Calculated properties

[r2SCAN+rVV10] Mn1 S4 V2 [No. 12]: calculated E_gap = 0.26 eV
[vdW-DF-cx] Hf2NbIn [P4/mmm]: calculated E_gap = 0.00 eV